First-principles data

r2SCAN predicts that cubic HfZrMoCu (F-43m, no. 216) has a mean Bader charge (Hf) of 1.15 e, a mean Bader charge (Zr) of 1.23 e, a mean Bader charge (Mo) of -1.44 e and a mean Bader charge (Cu) of -0.95 e.
PBEsol predicts that the (110) face of tetragonal Ba2SrGa (P4/mmm, no. 123) (14.5 Å thick layer) has a density of states within about 0.2 eV of the Fermi level of 0.988 states/eV per atom.
r2SCAN+U shifted to the HSE06 gap predicts that orthorhombic rubidium manganate (Rb2MnO4) (Pnma, no. 62) has a calculated onset above band gap of 0.19 eV, an onset of direct absorption at 10 per μm of 3.74 eV, a direct absorption at 589 nm of 1.4 per μm and an efficiency of an ideal solar cell 0.5 μm thick by direct absorption of 10.0 %.
r2SCAN+rVV10 predicts that rhombohedral ordered Rb0.5K0.5AlCl4 (R-3, no. 148) has a mean electron effective mass of 0.44 electron masses.